Formula, Space group, Theory, Result
Sc₆Au₂CO, #225, r2SCAN, avg. Bader vol. (Sc) 11.3 Å³; avg. Bader vol. (Au) 38.0 Å³; avg. Bader vol. (C) 15.8 Å³; avg. Bader vol. (O) 12.3 Å³
ytterbium nickel borocarbide, #139, r2SCAN, shortest B–C bond length 1.48 angstrom; shortest Ni–B bond length 2.07 angstrom; shortest Yb–C bond length 2.47 angstrom